DFT (r2SCAN) run on strontium lanthanum zinc oxide (SrLa2ZnO5) (space group Pnma, #62) finished: volume = 15.0 Å³ per atom
r2SCAN+D3(BJ) run on As2SSe2 (space group R-3m, #166), +1.2% uniaxial strain along [11-20] finished: volume = 22.1 Å³ per atom
PBEsol+D3 run on Ba3Sb2O8 (space group R-3m), -2.4% biaxial strain in the (0001) plane finished: volume = 16.4 Å³ per atom
r2SCAN+rVV10 run on calcium hafnium nitride (CaHf3N4) (space group Pm-3m, #221) finished: volume = 11.9 Å³ per atom